Simulation summary

r2SCAN+rVV10 run on amorphous silicon-oxygen-hydrogen (71 at.% Si, 9 at.% O and 20 at.% H, ρ = 2.176 g/cm³) (remark: a learned potential made the glass) finished: elastic modulus (E) = 89.799 GPa, average coordination number Z = 3.769, mean bond length = 2.258 Å, E_form = -0.174 eV atom⁻¹, calculated pressure = 1.673 GPa